Compound	Symmetry	Case	Theory	Remark	Electronic specific heat coefficient [mJ/(mol K²)]	lab value
Sc4PdNi2Cu	R-3m	+4.5% shear strain between [0001] and [1-100]	PBEsol+DMFT	-	13.320	-
Ba2TiTaO6	P4/mmm	-	PBEsol+DMFT	-	8.17	-
Sr2Cu3O5	Cmmm	-	PBEsol+DMFT	-	10.45	-
Zr4FeNiBi2	Pm	-	PBEsol+DMFT	-	17.712	-
PdNiCu2	R-3m	(11-20)-oriented surface, 3.9 Å film	PBEsol+DMFT	-	24.752	-
Mo5Ir4Rh	P4/mmm	-	PBEsol+DMFT	-	13.95	-
Co5BSi2	I4/mcm	(101)-oriented surface, 3.8 Å film	PBEsol+DMFT	-	98.24	-
NbPd2	Immm	-	PBEsol+DMFT	-	4.575	-
BaMnCoP2	I-4m2	-	PBEsol+DMFT	-	9.490	-
Cu5Rh7	P3m1	-	PBEsol+DMFT	-	45.23	-
Mo	Im-3m	-0.5% uniaxial strain along [110]	PBEsol+DMFT	-	1.511	unstrained Mo (Im-3m): Sommerfeld coefficient = 1.83 mJ/(mol K²)
Ti3MoCuNi	I4/mmm	-	PBEsol+DMFT	-	21.642	-
TiWAg3Al3	Pmmm	-	PBEsol+DMFT	-	14.616	-
Rh2ZnGe	Fm-3m	(110)-oriented surface, 4.2 Å film	PBEsol+DMFT	-	5.264	-
Ti2WSi6	C222	-	PBEsol+DMFT	-	5.859	-
YRu2AlSi	I4mm	-	PBEsol+DMFT	-	2.655	-
ordered Ti4Sn0.5Ge0.5N2O	Imm2	-	PBEsol+DMFT	-	11.384	-
Ni3W	Pm-3m	-	PBEsol+DMFT	-	29.304	-
Y6NiSi2	P-62m	-	PBEsol+DMFT	-	27.603	-
MoMn5	C2/m	-	PBEsol+DMFT	-	109.50	-
HfNbBN	R3m	on the lattice of HfNbCN	PBEsol+DMFT	-	3.564	-
CrV2CN2	I4/mmm	-	PBEsol+DMFT	not the ground state	20.532	-
Ta2Mn3Si	P6_3/mmc	-	PBEsol+DMFT	-	50.568	-
MgCu5S5Se	P3m1	-0.75% biaxial strain in the (0001) plane	PBEsol+DMFT	-	20.16	-